First-principles data

At the r2SCAN+rVV10 with HSE06 band edges level, the 2D heterostructure MoTeS/HfS2 (remark: this method failed a lab check: barrier for holes) shows a ΔEv (HfS2 relative to MoTeS) of -0.629 eV. According to r²SCAN, rhombohedral Y2Mg2Cu15 (R-3m, rhombohedral) has a spectral width of the indefinite-permittivity range of 0.00 eV and an interband ε2 averaged over 800–2500 nm of 42. According to MS2, monoclinic AlI3 (P2_1/c, monoclinic) has a unit-cell edge length a of 9.952 Å, a unit-cell parameter b of 6.433 Å, a c-axis lattice parameter of 12.319 Å and a beta of 107.98 °. According to r²SCAN, orthorhombic Ta5NbRu6 (Immm, orthorhombic) has a reflectance at 450 nm of 59 %, a reflectance at 550 nm of 56 %, a reflectance at 633 nm of 56 % and a reflectance at 650 nm of 57 %. According to r2SCAN+rVV10, amorphous Ge8S83Se9 (remark: a learned potential made the glass; this method failed its lab check; its conductivities tend to be low) has an AF thermal conductivity at 300 K of 0.149 W/(m K) and a thermal diffusivity κ/(ρc) at 300 K of 0.111 mm²/s. According to r2SCAN with HSE06 band edges, a native O interstitial in monoclinic Sm(IO3)3 (P2_1/c, monoclinic) (remark: further charges may be stable; 4f levels left out) has an E(+2/0) - E_VBM of 1.52 eV, an E_CBM - E(+2/0) of 3.48 eV, an E(0/−2) - E_VBM of 2.64 eV and an E_CBM - E(0/−2) of 2.35 eV. According to HSE03, Sn2Ge4SiC (Fmm2) has a lowest optical-branch frequency at the BZ center (negative for an imaginary mode) of 82.39 cm^-1. According to r2SCAN+rVV10, with independent particles, trigonal ordered MgHfTe2I0.5Br1.5 (P-3m1, trigonal) has a thin-film extinction coefficient (k) at λ = 193 nm of 1.18 and an optical constant n of the film at a wavelength of 193 nm of 2.26. According to r2SCAN+rVV10, P-3m1 CaMg2N2(0001) on F-43m CdTe(111)B has a work of separation of 0.80 J/m², a minimum atom–atom distance between film and substrate of 2.16 Å and an interfacial dipole energy of -0.85 eV. According to r2SCAN+D3(BJ), orthorhombic CdHgAsBr (Pmma, orthorhombic) has a calculated smallest direct gap of 1.569 eV. According to r²SCAN, trigonal NaTl3W2O8 (P-3m1, trigonal) has an ab-plane hole mass of 2.0 mₑ and a hole effective mass along the c axis of 0.61 mₑ. According to r²SCAN, SrB4S7 (Pmn21) has an electron band mass of 0.69 mₑ. According to r²SCAN, CuAgSb (F-43m) has a formation energy per atom of 0.04 eV per atom. According to GGA-PBEsol, orthorhombic Co5Ni3Fe2 (Amm2, orthorhombic) (on the lattice of Co5Ni3Pt2) has a DOS within ~0.2 eV of EF of 1.058 states/eV per atom, a spin polarisation of the electronic states near the Fermi level of -65.88 % and a max. atomic spin moment ms of 2.639 μ_B. At the r²SCAN level, trigonal LaPdSbO6(10-12) (P-31c, trigonal) (2 O termination above 2 O and PdSb, from the bulk band edges) shows a surface electron affinity χ of 4.71 eV. At the r²SCAN level, Ca3Pd4P4 (Pmmm) shows an ε″ (interband, 0.5 eV) of 42, an ε″ (interband, 0.75 eV) of 26, an ε″ (interband, 1 eV) of 18, an ε″ (interband, 1.25 eV) of 17, an ε″ (interband, 1.5 eV) of 13 and an ε″ (interband, 2 eV) of 8.9. At the r2SCAN+U level, monoclinic Cu3Mn(PO4)4 (Pm, monoclinic) shows an E_hull of 123 meV atom⁻¹ and a crystal density of 3.53 g/cc. At the r²SCAN level, hexagonal NbFeB (P-62m, hexagonal) shows a resistivity–mean free path product along the worst axis of 36.5 ×10⁻¹⁶ Ω m² and a spin polarization P of the electric current of -13 %. At the r²SCAN level, orthorhombic Ca3AlAs3 (Pnma, orthorhombic) (at 600 K) shows a frequency below which phonons contribute 50% of κL in 100 nm grains of 62 cm^-1 and a frequency below which phonons contribute 90% of κL in 100 nm grains of 143 cm^-1. According to r2SCAN+rVV10, monoclinic CdAs2 (P2_1/c, monoclinic) has an average volume per atom of 27.0 Å^3/atom. At the r²SCAN level, monoclinic Y3Ag2Al4 (C2/m, monoclinic) shows an unscreened plasma frequency of 3.31 eV, an RMS Fermi velocity of 4.34 ×10⁵ m/s, a ρλ of 21.1 ×10⁻¹⁶ Ω m², a smallest principal plasma frequency of 2.73 eV, a maximum plasma energy ħω_p of 3.79 eV and a resistivity × MFP along the best axis of 15.8 ×10⁻¹⁶ Ω m². According to r²SCAN, monoclinic Yb(IO3)3 (P2_1/c, monoclinic) has a 2p-projected electron count per O site in the occupied bands of 4.9 and a centroid of the occupied O 2p PDOS (E_VBM = 0) of -2.22 eV. At the r2SCAN+rVV10 level, hexagonal LaHICl (P6_3mc, hexagonal) (at 600 K) shows an a-axis lattice thermal conductivity of 3.6 W/(m K), a LTC along the b-axis of 3.6 W/(m K) and a lattice part of the thermal conductivity along c of 0.53 W/(m K). According to HSE, orthorhombic Pu(PO4)F (Pnma, orthorhombic) has a calculated Eg (direct) of 2.93 eV. At the HSE06 with spin–orbit coupling level, In0.3125Al0.6875As0.8125P0.1875/GaAs, (001) orientation, at the in-plane lattice constant of GaAs shows a ΔEc (GaAs relative to In0.3125Al0.6875As0.8125P0.1875) of -0.178 eV, a ΔEv (In0.3125Al0.6875As0.8125P0.1875 relative to GaAs) of -0.335 eV, a calculated Eg(In0.3125Al0.6875As0.8125P0.1875) of 1.817 eV and a calculated Eg(GaAs) of 1.304 eV. At the r²SCAN level, BaAl(BO3)F2 (P-62c) shows a max. polar LO freq. of 1384 cm^-1. According to r²SCAN, monoclinic Ag2InGa6 (C2/m, monoclinic) has a real part of the dielectric function at 633 nm of -33 and an ε″(633 nm) of 33. At the r²SCAN level, monoclinic Ti2V3C4 (C2/m, monoclinic) shows a 46 component of the elastic stiffness tensor in Voigt notation of -15.8 GPa. At the GGA-PBEsol level, tetragonal TlRbLi2Te2 (P4mm, tetragonal) (remark: doubtful) shows an electron band mass of 0.39 mₑ. According to r²SCAN, cubic HfNi4Ga (F-43m, cubic) has a Ni–Ni nearest-neighbor distance of 2.36 Å, a shortest Hf–Ni distance of 2.78 Å and a shortest Ni–Ga distance of 2.78 Å. According to TASK, chalcopyrite CuGaSe2 (I-42d) has a calculated offset of the lowest direct gap above the band gap from the TASK meta-GGA of 0.00 eV. At the HSE level, N at the Se position in orthorhombic GeAsSe (Pnna, orthorhombic) shows a zero-phonon energy for electron capture at a centre of charge 0 of 1.43 eV, a lattice reorganization energy λ (e⁻ capture, initial q = 0) of 0.37 eV, an average phonon energy for electron capture in charge state 0 of 34 meV, a lower-bound Huang-Rhys factor for capture of an electron by the defect with charge 0 of 11.0, a classical nonradiative multiphonon (NMP) barrier for electron capture in charge state 0 of 0.76 eV and an emission peak energy for radiative electron capture in charge state 0 of 1.06 eV.